formula; symmetry; case; experimental value; theory; remark; result
Sc1.792Y0.208O3; Ia-3, cubic; chemically disordered alloy; -; r²SCAN; -; volume 12.2 Å³/atom
CoPd2O6; P-31m; -; -; r²SCAN+U+rVV10; -; "hole mass (in the ab plane) 2.5 m_e; hole mass (along c) 5.9 m_e"
W3Mn; Pm-3n, cubic; -; -; r²SCAN; -; "field gradient Vzz (W) 11.1 ×10²¹ V/m²; field gradient's asymmetry (W) 0.01; field gradient Vzz (Mn) 0.00 ×10²¹ V/m²"
silver(I) iodate; R3m, rhombohedral; -; AgIO3 (Pca21): formation enthalpy -42.02 kcal/mol (298 K); LDA; -; formation energy -0.41 eV/atom
ordered Hg0.25Cd0.75Te; P-43m, cubic; (110) slab, outermost layer Cd2Te2, subsurface HgCdTe2 and, on the other side, outermost layer HgCdTe2, subsurface Cd2Te2; -; r²SCAN+rVV10; -; "mean surface energy 0.34 J/m²; mean tensile surface stress averaged over directions 0.3 N/m"
Ca2Pd2Bi; Immm, orthorhombic; -; -; r²SCAN; -; states at the Fermi level 0.37 per eV per atom
Ba4Ir3Ag; Pm; -; -; r²SCAN; -; volume 30.9 Å³/atom
InAsS4; I-4, tetragonal; hole carriers; -; HSE06 + SOC; -; "highest power factor over relaxation time (300 K) 22 ×10¹⁰ W/(m K² s); highest power factor over relaxation time (600 K) 39 ×10¹⁰ W/(m K² s); highest power factor over relaxation time (900 K) 46 ×10¹⁰ W/(m K² s)"
Ba2GaSn2; C2/m, monoclinic; -; -; r²SCAN; -; "absorption of a small sphere in water (400 to 700 nm) 12 μm²/μm³; absorption of a small sphere in water (700 to 1350 nm) 4.3 μm²/μm³"
CoRh2Te4; C2/m; -; -; r²SCAN; -; "field gradient Vzz (Co) -3.33 ×10²¹ V/m²; field gradient's asymmetry (Co) 0.83; quadrupole coupling size (Co) 33.8 MHz; highest NQR line (Co) 6.70 MHz; field gradient Vzz (Rh) 2.37 ×10²¹ V/m²; field gradient's asymmetry (Rh) 0.89"
BaSrSn; Pnma, orthorhombic; -; -; HSE06 + SOC; -; "undoped Seebeck coefficient with scattering by density of states (600 K) -148 μV/K; undoped Seebeck coefficient with scattering by density of states (900 K) -92 μV/K"
C4Cl3CoO4Si; R3, rhombohedral; -; -; vdW-DF-C09; -; volume 17.1 Å³/atom
film of Ta5N6(0001) on CaSb2O6(11-20), fit 3; -; -; -; r²SCAN+rVV10 with HSE06 band edges; this method failed a lab check: a barrier's change between two metals on one substrate; "electron barrier 0.0171 eV; hole barrier 4.79 eV"
CsKIn2Pb2; P4mm, tetragonal; substitutional Ca on the K site, 1 in every 4 substituted; -; r²SCAN; doubtful; substitution energy -0.30 eV
Zr2RhIrGe2; Pmc21; -; -; r²SCAN; -; "colour CIELAB (L*) 75; colour CIELAB (a*) 3; colour CIELAB (b*) 2; colour CIELAB (C*) 3"
SrSi6N8; Imm2, orthorhombic; -; -; r²SCAN; -; "electronic permittivity 4.29; lowest optical vibration 84 cm⁻¹; highest vibration at Γ, with the longitudinal shift 1177 cm⁻¹; polar coupling factor 1/ε∞ − 1/ε0 0.1548"
Ca4Nb2O9; P2_1/c, monoclinic; O vacancy defect, 4e position (0.48, 0.21, 0.22), grown under conditions most conducive to this defect; -; r²SCAN with HSE06 band edges; further charges may be stable; "formation energy with Fermi level at valence band top (charge +2) -6.01 eV; formation energy with Fermi level at valence band top (charge +1) -2.20 eV; formation energy with Fermi level at valence band top (charge 0) 2.06 eV"
LaRhCuSn2; P2_1/m, monoclinic; -; -; r²SCAN; -; "unscreened plasma energy of free electrons 4.61 eV; least unscreened plasma energy over polarisations 3.55 eV; lowest plasmon 13.24 eV; plasmonic quality −ε1/ε2 at 633 nm 0.22; sunlight absorbed by an opaque piece 42 %; daylight through a 10 nm film 37 %"
Ca2Pd3Bi5; Cmc21; -; -; r²SCAN+rVV10; -; states at Fermi level with spin-orbit coupling 0.37 per eV per atom
PtZn2; Cmcm, orthorhombic; -; -; r²SCAN; -; "unscreened plasma energy of free electrons 6.94 eV; least unscreened plasma energy over polarisations 5.56 eV; lowest plasmon 15.32 eV; plasmonic quality −ε1/ε2 at 633 nm 0.70; sunlight absorbed by an opaque piece 34 %"
SiO2(001) (P4_12_12) on top of LaP(100); -; -; -; r²SCAN+rVV10; -; shortest distance across 2.16 Å
ZrPdPtTl; F-43m; -; -; OFR2; -; formation energy -0.58 eV/atom
CsLaP4O12; P2_1, monoclinic; -; -; r²SCAN; -; elastic constant (C46) 4.3 GPa
Sc4Ni2Ru; R-3m; -; -; r²SCAN; -; "colour CIELAB (L*) 70; colour CIELAB (a*) -2; colour CIELAB (b*) -3; colour CIELAB (C*) 4"
Mg6LaZr; P4/mmm, tetragonal; -; -; TPSS; -; density of states within about 0.2 eV of the Fermi level 0.590 states/eV per atom
TmZrPtAgSn2; R3m; -; -; r²SCAN+rVV10; -; "shear modulus 57 GPa; Young's modulus 146 GPa"
LaFe2Al; Pmma, orthorhombic; -; -; r²SCAN; -; formation energy -0.17 eV/atom
gray tin (elemental tin); -; -; -; HSE06 + SOC; -; "undoped conductivity over relaxation time (300 K) 0.84 ×10¹⁸ per Ω m s; undoped conductivity over relaxation time (600 K) 3.4 ×10¹⁸ per Ω m s; undoped conductivity over relaxation time (900 K) 7.3 ×10¹⁸ per Ω m s"
cadmium monosulfide; R3m, rhombohedral; uniaxially strained by -3% along [1-100]; unstrained CdS (wurtzite, P63mc): band gap 2.42 eV (at Γ); HSE; -; calculated band gap 2.13 eV
LaPt4Zn; Cmmm, orthorhombic; -; -; r²SCAN; -; resistivity times mean free path along worst axis 16.8 ×10⁻¹⁶ Ω m²
Sc3SbTe2; R-3m, rhombohedral; (10-11) slab; -; r²SCAN+rVV10; -; surface energy 1.03 J/m2
Nb3Ge(100) on top of VP(10-10); -; -; -; r²SCAN+rVV10; -; "work of separation 3.57 J/m²; shortest distance across 2.33 Å; contact potential -1.30 eV"